First-principles data

Within MACE-MPA-0 (machine-learned potential), BaNi2PAs (space group P4mm) is found to have a unit cell volume of 96.69 Å³ and a number of atoms in the cell of 5.
HfTiSnSe5S (space group Cm) was studied in rev-vdW-DF2, where its unit cell volume equals 434.9 Å³, its number of atoms in the cell equals 18 and its volume per atom equals 24.16 Å³.
2H-ScCuO2 (space group P63/mmc) was studied in MS0, where its cell volume V equals 103.6 Å³ and its number of atoms in the cell equals 8.
CuO2F (space group C2221) was studied in rev-vdW-DF2, where its unit cell volume (Z = 4) equals 171.9 Å³.
HfOsP (space group Pnma, #62) was studied in LDA, where its cell volume V equals 175.1 Å³, its number of formula units Z equals 4 and its volume per atom equals 14.59 Å³.
Ba2YCoO5 (space group P21/c) was studied in r2SCAN+U, where its unit cell volume equals 597.6 Å³ and its number of formula units Z equals 4.
Within revPBE, CuO2Zn (space group R3m, #160) is found to have a cell volume (hexagonal axes) of 148.1 Å³ and a number of atoms in the cell of 12.
LaNbO3 (space group Pnma, #62) was studied in r²SCAN, where its volume of the conventional unit cell (20 atoms) equals 269.8 Å³.
Ru3Sc2Zr (space group P4/mmm, #123) was studied in r²SCAN, where its volume of the unit cell (6 atoms) equals 99.96 Å³.
InO4W (space group Cmmm, #65) was studied in r²SCAN, where its unit cell volume equals 144.4 Å³ and its number of atoms in the cell equals 12.
Within r²SCAN, BeNi2Zr (space group Pnma, #62) is found to have a unit cell volume (16 atoms) of 198.9 Å³ and a volume per atom of 12.43 Å³.
Within rVV10, SnBiTe3 (space group R-3) is found to have a unit-cell volume (hexagonal axes) of 1103 Å³, a number of atoms in the cell of 30 and a volume per atom of 36.78 Å³.
AsMnO3 (space group R3m, #160) was studied in SevenNet-l3i5 (machine-learned potential), where its unit cell volume (hexagonal axes, 15 atoms) equals 202.3 Å³.
Pd3Te4 (space group R-3m, #166) was studied in GGA-PBEsol, where its cell volume (hexagonal axes) equals 479.9 Å³ and its number of formula units Z equals 3.
Within GGA-PBEsol, Cd2Si (space group Fm-3m, #225) is found to have a unit cell volume of 258.0 Å³ and a number of atoms in the cell of 12.
Within HSE06, AuCl4Li3 (space group R3m, #160) is found to have a unit cell volume (hexagonal axes, Z = 3) of 526.5 Å³.
Within CHGNet 0.3.0 (machine-learned potential), Ag2Cu3NiSn2 (space group Amm2) is found to have a unit cell volume (16 atoms) of 257.2 Å³.
InAlO3 (space group R32) was studied in SevenNet-l3i5+D3(BJ) (machine-learned potential), where its unit cell volume (hexagonal axes, Z = 6) equals 321.2 Å³ and its volume per atom equals 10.71 Å³.
Within r2SCAN+D3(BJ), BrTeY (space group Pmmn, #59) is found to have a unit cell volume (Z = 2) of 208.5 Å³ and a volume per atom of 34.76 Å³.
PdTi (space group P4/mmm, #123) was studied in mBEEF, where its volume of the conventional unit cell (2 atoms) equals 30.96 Å³ and its volume per atom equals 15.48 Å³.
CrPb2 (space group P6_222, #180) was studied in SevenNet-l3i5 (machine-learned potential), where its unit-cell volume (Z = 3) equals 233.7 Å³.
AlGaP2 (space group P2/m, #10) was studied in PET-OMAD-S (machine-learned potential), where its cell volume equals 164.5 Å³ and its number of formula units Z equals 2.
Within SevenNet-l3i5 (machine-learned potential), Pt5SSc (space group P4/mmm, #123) is found to have a unit cell volume of 111.9 Å³ and a number of formula units Z of 1.
Within r2SCAN+U, Li23Mn11O36Sb (space group C2, #5) is found to have a unit-cell volume of 1198 Å³ and a number of atoms in the cell of 142.
KLaZnS3 (space group Pnma) was studied in r²SCAN, where its unit cell volume equals 583.7 Å³ and its number of formula units Z equals 4.
Within HSE06, Ba2La4CuPtO10 (space group Cmmm) is found to have a cell volume of 555.1 Å³ and a number of atoms in the cell of 36.
2H-TaTe2 was studied in optB86b-vdW, where its unit cell volume equals 158.4 Å³ and its number of atoms in the cell equals 6.
Within r²SCAN, HgMg2S4Zn (space group P3m1, #156) is found to have a unit cell volume of 181.3 Å³, a number of formula units Z of 1 and a volume per atom of 22.67 Å³.
Within r²SCAN, In3NPSb (space group P1, #1) is found to have a unit-cell volume of 146.1 Å³ and a number of atoms in the cell of 6.
Nb5Sn2V (space group P-4m2, #115) was studied in r2SCAN+SOC, where its volume of the conventional unit cell (8 atoms) equals 144.9 Å³.
CaCo2Sn2 (space group I4/mmm) was studied in r²SCAN, where its cell volume V (10 atoms) equals 197.3 Å³.
Within HSE06+D3, half-Heusler CoSbZr (space group F-43m, #216) is found to have a conventional cell volume (Z = 4) of 209.8 Å³.